GeTe0.867Se0.133 (space group R3m), random alloy
functional: r²SCAN+rVV10
average Ge–Te bond length: 2.81 angstrom
average Ge–Se bond length: 2.63 angstrom

HfTi2Ir2In3 (space group Amm2)
functional: r2SCAN
average Hf Bader charge: 1.58 e
average Ti Bader charge: 1.43 e
average Ir Bader charge: -1.86 e
average In Bader charge: -0.24 e

SnNb2 (space group I4/mmm)
functional: PBEsol with spin–orbit coupling
phonon cutoff energy: 30 meV

Sc5AsSe4 (space group Immm)
functional: r2SCAN
N(E) within ~0.2 eV of E_F: 0.536 states/eV per atom